Simulation summary

Q: What does r²SCAN give for Ba2CuSe3 (P-6)?
A: The volume of the conventional unit cell (Z = 1) is 236.6 Å³.

Task: estimate the r²SCAN result for Nb3C2 (No. 167).
Answer: volume of the conventional unit cell (hexagonal axes, 30 atoms) 390.4 Å³

Q: What does r²SCAN give for Rb4ZnSi2O7 (No. 2)?
A: The unit cell volume (Z = 1) is 260.8 Å³.

Q: What does PET-OMAD-S (machine-learned potential) give for ordered Al1.5Ga0.5Se3 (No. 8)?
A: The unit cell volume (20 atoms) is 548.0 Å³.

Task: estimate the r²SCAN result for TiPtSi (No. 189).
Answer: cell volume V (Z = 3) 133.3 Å³

Task: estimate the r²SCAN result for LiInGeF6 (P312).
Answer: volume of the conventional unit cell 136.3 Å³ and number of formula units Z 1

Task: estimate the PBE result for chalcopyrite copper aluminum sulfide (No. 122).
Answer: volume of the conventional unit cell 300.3 Å³ and number of atoms in the cell 16

Task: estimate the r²SCAN result for In3Al3P3Sb2As (P1).
Answer: unit-cell volume 624.7 Å³ and number of atoms in the cell 24

Q: What does HSE12 give for Zr2GaP (No. 166)?
A: The unit cell volume (hexagonal axes) is 229.9 Å³, the number of atoms in the cell is 12 and the volume per atom is 19.16 Å³.

Task: estimate the r²SCAN result for Ti2SiO6 (No. 1).
Answer: unit cell volume 895.7 Å³, number of formula units Z 8 and volume per atom 12.44 Å³

Q: What does r²SCAN give for SrCoN (I4/mmm)?
A: The unit cell volume is 433.7 Å³ and the number of atoms in the cell is 24.

Q: What does r²SCAN give for Ga6NP4As (No. 156)?
A: The volume of the unit cell is 229.7 Å³ and the number of atoms in the cell is 12.